Formula, Symmetry, Case, Functional, Result
O₆Pb₂PtZn, R3, -, PET-OMat-S (machine-learned potential), lowest ω_opt(Γ) (< 0 if imaginary) 75.27 cm⁻¹
ordered Mg₀.₅Zn₀.₅Te, I4̄2d, (110)-plane biaxial strain: -0.5%, DFT-r2SCAN, lowest ω_opt(Γ) (< 0 if imaginary) 56.88 cm⁻¹
WCu3Al4, Cmmm, -, MACE-MPA-0 (machine-learned potential), lowest ω_opt(Γ) (< 0 if imaginary) 80.02 cm⁻¹
AlCu₂Ni, F4̄3m, -, DFT-PBEsol, lowest ω_opt(Γ) (< 0 if imaginary) 174.5 cm⁻¹
CuGaNi₂, I4/mmm, -, DFT-PBEsol, lowest ω_opt(Γ) (< 0 if imaginary) 192.4 cm⁻¹
Al₂Ga₃N₄P, Cm, (010)-plane biaxial strain: +1%, DFT-PBEsol, lowest ω_opt(Γ) (< 0 if imaginary) 102.7 cm⁻¹
Cd₂GaLiS₄, I4̄2m, -, DFT-HSE06, lowest ω_opt(Γ) (< 0 if imaginary) 69.07 cm⁻¹
GaO₂Sn, R3̄m, -, SevenNet-0 (machine-learned potential), lowest ω_opt(Γ) (< 0 if imaginary) 43.53 cm⁻¹
Nb3Au2, I4/mmm, "+3% uniaxial strain along [100], other dimensions held", DFT-r2SCAN, lowest ω_opt(Γ) (< 0 if imaginary) 82.11 cm⁻¹
Br₂I₄InNa₂Sc, P1̄, -, DFT-r2SCAN, lowest ω_opt(Γ) (< 0 if imaginary) 30.61 cm⁻¹; average ε∞ 4.234; direction-averaged n(0) 2.058
Pt₃S₅Se, R3, -, r²SCAN+D3(BJ), lowest ω_opt(Γ) (< 0 if imaginary) 113.9 cm⁻¹
B₃CMo₆, Amm2, -, SevenNet-0 (machine-learned potential), lowest ω_opt(Γ) (< 0 if imaginary) -134.4 cm⁻¹
Na2KPS4, I-42m, on the lattice of Na2TlPS4, DFT-r2SCAN, lowest ω_opt(Γ) (< 0 if imaginary) 70.97 cm⁻¹; average ε∞ 3.395; direction-averaged n(0) 1.843; birefringence Δn (ne − no) -0.001
IrLiTe₂, P3̄m1, [112̄0]–[11̄00] shear strain: +2.25%, BEEF-vdW, lowest ω_opt(Γ) (< 0 if imaginary) 136.3 cm⁻¹
Ni₂Si₃V, P4̄m2, -, DFT-PBEsol, lowest ω_opt(Γ) (< 0 if imaginary) 168.9 cm⁻¹
Pt₃Rh, Pm3̄m, 4 GPa, DFT-r2SCAN, lowest ω_opt(Γ) (< 0 if imaginary) 130.7 cm⁻¹